Computed values

formula, space group, system, theory, result
orthorhombic Sr2CuZrS5, Cmc2_1, -, r2SCAN, "electrons per atom (filled shells, Cu 3d) 9.5; band centre from the Fermi level (filled shells, Cu 3d) -2.41 eV; electrons per atom (filled shells, Zr 4d) 2.6; electrons per atom (filled shells, S 3p) 5.0; band centre from the Fermi level (filled shells, S 3p) -2.47 eV"
trigonal NiPt3Ag2, P-3m1, -, r2SCAN, bulk modulus 188 GPa
TlCrVCl6, P-31c, -, r²SCAN+SOC, magnetic anisotropy constant -0.033 MJ/m³; magnetic anisotropy energy -0.025 meV per magnetic atom; spin magnetisation 0.29 T
TiNiSi-type YbPdSb, -, -, r2SCAN, colour CIELAB (L*) 67; colour CIELAB (a*) -2; colour CIELAB (b*) -5; colour CIELAB (C*) 6
hexagonal DyZnTl, P6_3/mmc, -, r2SCAN, width of hyperbolic range 0.16 eV; mean interband ε2 from 800 to 2500 nm 37
orthorhombic La3ReO8, Cmcm, conduction electrons, r²SCAN+SOC, Seebeck coefficient at 300 K (doping 1e+18 per cm³) -671 μV/K; Seebeck coefficient at 300 K (doping 1e+19 per cm³) -473 μV/K; Seebeck coefficient at 300 K (doping 1e+20 per cm³) -276 μV/K; Seebeck coefficient at 300 K (doping 1e+21 per cm³) -91 μV/K
rhombohedral K4La3NpSe8, R-3m, -, r²SCAN+rVV10, mean phonon frequency (K) 119 cm-1; mean phonon frequency (La) 110 cm-1; mean phonon frequency (Np) 82 cm-1; mean phonon frequency (Se) 122 cm-1
tetragonal W2C, I4/mcm, -, r2SCAN, lowest optical phonon at the zone centre (negative if imaginary) 65.87 cm⁻¹